RbBaScSi3O9 (space group P21/c), Rb vacancy by r2SCAN with HSE06 band edges (remark: further charges may be stable) => zero phonon line (electron capture at charge 0) 4.95 eV, relaxation energy (electron capture at charge 0) 1.37 eV, mean phonon energy (electron capture at charge 0) 76 meV, lower bound on the Huang Rhys factor (electron capture at charge 0) 18.0, classical barrier to nonradiative capture (electron capture at charge 0) 2.33 eV, emission peak if radiative (electron capture at charge 0) 3.57 eV
Mg4 S1 Te3 (space group Pmn2_1, #31), Te-on-S antisite (Te_S), under the most favorable growth conditions for the defect by r2SCAN+rVV10 with HSE06 band edges => formation energy with Fermi level at valence band top (charge +2) 0.48 eV, formation energy with Fermi level at valence band top (charge +1) -0.18 eV, formation energy with Fermi level at valence band top (charge 0) -0.05 eV
Ag2 Cd1 Pb1 S1 Te3 (space group Cm, #8), (021) surface by r2SCAN+rVV10 => surface energy 0.38 J/m²
Ga1 O3 Si1 (space group P-31m, #162) by r2SCAN meta-GGA => electron effective mass 0.40 electron masses
yttrium tin germanide Y2SnGe (space group C2/m, #12), (2,2) superlattice by GGA-PBEsol => formation energy -0.90 eV per atom
TiFe3 (space group Fm-3m) by r2SCAN meta-GGA => wavelength (dip in reflectance) 400 nm, reflectance (dip in reflectance) 48 %
yttrium molybdenum boride YMoB4 (space group Pbam, #55) by r2SCAN meta-GGA => electron density of states mass 1.7 m_e, effective density of conduction states at 300 K 5.6e+19 per cm³, distance to the next conduction band 0.02 eV, hole mass 0.48 m_e, hole density of states mass 1.4 m_e, effective density of valence states at 300 K 4.1e+19 per cm³
cesium lanthanum actinium oxide Cs3LaAc2O6 (space group C2/m, #12) by r2SCAN shifted to the HSE06 gap => refractive index at long wavelengths 1.89, electronic permittivity 3.58, refractive index at 589 nm 1.93, birefringence at long wavelengths 0.050, birefringence at 589 nm 0.055, Abbe number 35
Sc6SeS5 (space group C2/m) by r2SCAN meta-GGA => permittivity at 633 nm (ε1) -6.3, permittivity at 633 nm (ε2) 3.6
As1 Li1 O4 Rb2 (space group Cmc2_1, #36) by diffusion Monte Carlo on cohesion (with LDA's fixed nodes) => cohesive energy by diffusion Monte Carlo 4.17 eV per atom
HfO2 (space group P21/c), Zr migration by the interstitial mechanism, monoclinic, charge +4 by HSE06 hybrid DFT => migration barrier (along [1 0 0]) 2.29 eV
F2 La2 S1 Se1 (space group P4mm, #99), (1,1) superlattice by r2SCAN meta-GGA => hole mass (harmonic mean over directions) 0.665 m_e
Pd12Cu3Al intermetallic (space group P4/mmm, #123) by r2SCAN meta-GGA => states at the Fermi level per eV per atom of its element (Pd 4d) 1.16, states at the Fermi level per eV per atom of its element (Cu 3d) 0.20, states at the Fermi level per eV per atom of its element (Al 3p) 0.23
amorphous HfO2-ZrO2-TiO2 (molar ratio 72:17:11) by r2SCAN meta-GGA (remark: a learned potential made the glass) => static dielectric constant 21.546
scandium cobalt ruthenium carbide ScCoRu2C (space group P4/mmm, #123), 99Ru Mössbauer spectrum by r2SCAN meta-GGA => isomer shift against Ru metal (Ru) -0.28 mm/s, quadrupole coupling (Ru) 0.54 mm/s, field gradient Vzz (Ru) 6.98 ×10²¹ V/m², field gradient's asymmetry (Ru) 0.90
hafnium zirconium carbide HfZr2C3 (space group C2/m, #12) by r2SCAN meta-GGA => bulk modulus 235 GPa
HfCu2Al intermetallic (space group P6_3/mmc, #194) by GGA-PBEsol => elastic constant C33 271.0 GPa, elastic constant C44 77.94 GPa, Poisson's ratio (Hill average) 0.268, longitudinal speed of sound in a polycrystal 5.211 km/s, transverse speed of sound in a polycrystal 2.933 km/s, elastic Debye temperature 395.9 K
chalcopyrite InGaAs2, Ga vacancy (V_Ga) by r2SCAN+rVV10 with HSE06 band edges => unpaired electrons (charge +1) 0.00, unpaired electrons (charge -1) 0.00, unpaired electrons (charge -2) 1, unpaired electrons (charge -3) 0.00
Ba2AuZn4Ge3 (space group P-4m2) by r2SCAN meta-GGA (remark: metallic, and in good metals electrons carry most of the heat) => transverse sound speed 1.81 km/s, mean sound speed 2.03 km/s, Debye temperature 216 K, minimum lattice thermal conductivity 0.51 W/(m K)
La2CuS4 (space group P21/m) by r2SCAN meta-GGA => shear modulus 38.1 GPa, Young's modulus 97.0 GPa, Poisson ratio 0.27, density 5.05 g/cm³, hydrostatic bulk modulus 70.5 GPa, universal anisotropy index 0.17
potassium tin sulfide K2SnS2 (space group P2_1/c, #14) by HSE06 hybrid DFT => calculated least direct gap 1.90 eV
magnesium nickel oxide Mg3NiO4 (space group Pm-3m, #221), temperature: 300, grain: 20, mass of: Mg, mass: 61.0 by Boltzmann equation in r2SCAN+U, with Mg's mass set to 61 (remark: without scattering by spins) => lattice thermal conductivity along b at 300 K by the Boltzmann equation in r2SCAN+U, with one element's mass changed 33.64 W/(m K), lattice thermal conductivity along c at 300 K by the Boltzmann equation in r2SCAN+U, with one element's mass changed 33.64 W/(m K), mean lattice thermal conductivity in grains of 20 nm at 300 K by the Boltzmann equation in r2SCAN+U, with one element's mass changed 7.80 W/(m K)
mercury indium neptunium bromide HgIn2NpBr6 (space group R3, #146) by r2SCAN+rVV10 => calculated band gap 0.78 eV
barium indium gallium germanide BaInGa2Ge (space group Imm2, #44) by r2SCAN meta-GGA => states at the Fermi level per eV per atom of its element (Ge 4p) 0.13
Y4Ni3Cu intermetallic (space group Pmm2, #25) by r2SCAN meta-GGA => mean Bader basin volume (Y) 17.1 Å³, mean Bader basin volume (Ni) 23.7 Å³, mean Bader basin volume (Cu) 23.6 Å³
Nb6Cr2Sn intermetallic (space group Imm2, #44) by rMS-RPBEl => volume 16.8 Å³ per atom
MoRu8 intermetallic (space group I4/mmm, #139) by MACE-MPA-0 (machine-learned potential) => formation energy 0.09 eV per atom
potassium magnesium oxide K6MgO4 (space group P6_3mc, #186), calculated at 300 K by r2SCAN meta-GGA => lattice thermal conductivity (a) 1.7 W/(m K), lattice thermal conductivity (b) 1.7 W/(m K), lattice thermal conductivity (c) 2.0 W/(m K)
Ge1 Li1 Se2 (space group P-1, #2), Se-site I (I_Se), Wyckoff 2i, at 0.26 0.66 0.07 in direct coordinates by HSE06 hybrid DFT (remark: further charges may be stable) => transition level above valence band (+1/-1) 1.57 eV, transition level below conduction band (+1/-1) 0.49 eV
rubidium lithium barium chloride RbLiBaCl4 (space group P2_1/m, #11) by r2SCAN+rVV10 => calculated band gap 5.65 eV
CoAl2 (space group P4/mmm), neutral N interstitial, 24-atom cell by r2SCAN+rVV10 => density of states within about 0.4 eV of the Fermi level 0.328 states/eV per atom
rocksalt BaS by r2SCAN+rVV10 => rms displacement along one axis at 298 K (Ba) 0.099 Å, rms displacement along one axis at 298 K (S) 0.105 Å